First-principles data

We ran r²SCAN+rVV10 on Al1 Cs1 I7 Sb1 in P3m1, #156 and found that its magnetic moment is 0.00 Bohr magnetons per atom.

We ran r²SCAN+U on Co1 F9 K2 Ni2 in P3m1, #156 and found that its magnetic moment is 0.00 Bohr magnetons per atom.

When Cd1 Cr1 F6 Li1 in P-31c, #163 is calculated with r²SCAN+U (remark: the magnetic order is undecided), the magnetic moment is 0.33 Bohr magnetons per atom.

We ran r²SCAN+rVV10 on rubidium stannate in Cmcm, #63 and found that its magnetic moment is 0.00 Bohr magnetons per atom.

We ran DFT-PBEsol on spinel trinickel tetrasulfide and found that its magnetic moment is 0.00 Bohr magnetons per atom.

We ran DFT (r2SCAN) on Ba3 Er4 O9 in R32, #155 (remark: 4f moments left out) and found that its magnetic moment is 0.00 Bohr magnetons per atom.

When Al1 Li2 O4 Tl1 in I-42m, #121 is calculated with DFT (r2SCAN), the magnetic moment is 0.00 Bohr magnetons per atom.

When tolbachite (copper dichloride) in C2/m, #12 is calculated with r²SCAN+rVV10, the magnetic moment is 0.00 Bohr magnetons per atom.

When C3 Th1 U1 in I213, #199 is calculated with DFT-PBE, the magnetic moment is 0.00 Bohr magnetons per atom.

We ran DFT (r2SCAN) on Fe1 Ir3 Y2 in R-3m, #166 and found that its magnetic moment is 0.00 Bohr magnetons per atom.

We ran r²SCAN+rVV10 on Cl2 Cs1 I1 O1 in Pba2, #32 and found that its magnetic moment is 0.00 Bohr magnetons per atom.

When CsIn2C4 in Pmma is calculated with r²SCAN+rVV10, the magnetic moment is 0.00 Bohr magnetons per atom.

When Au1 Cl4 Cu1 in Pccm, #49 is calculated with r²SCAN+D4, the magnetic moment is 0.00 Bohr magnetons per atom.

When Ba1 Co1 I1 O6 in P-31c, #163 is calculated with r²SCAN+U, the magnetic moment is 0.00 Bohr magnetons per atom.

When NaTh2Te6 in Immm is calculated with r²SCAN+rVV10, the magnetic moment is 0.00 Bohr magnetons per atom.

We ran DFT (r2SCAN) on In1 Mn2 Pd4 Sb1 in P4/mmm, #123 and found that its magnetic moment is 1.10 Bohr magnetons per atom.

We ran DFT (r2SCAN) on Al2 Be3 Pd1 in R-3m, #166 and found that its magnetic moment is 0.00 Bohr magnetons per atom.

When NaTl-type LiIn is calculated with DFT (r2SCAN), the magnetic moment is 0.00 Bohr magnetons per atom.

We ran r²SCAN+rVV10 on Cl1 Na3 S1 in P63mc, #186 and found that its magnetic moment is 0.00 Bohr magnetons per atom.

We ran r²SCAN+U on Fe1 Mg1 Mo2 O8 in P1, #1 and found that its magnetic moment is 0.00 Bohr magnetons per atom.

We ran DFT (r2SCAN) on Bi1 Nb1 O6 Sr2 in P1, #1 and found that its magnetic moment is 0.00 Bohr magnetons per atom.

When O6 Re1 Ta1 in R-3, #148 is calculated with DFT (r2SCAN), the magnetic moment is 0.00 Bohr magnetons per atom.

We ran DFT (r2SCAN) on thallium tetracyanoborate in I41/a, #88 and found that its magnetic moment is 0.00 Bohr magnetons per atom.

When monoclinic KClO3 in P21/m is calculated with hybrid DFT (HSE06), the magnetic moment is 0.00 Bohr magnetons per atom.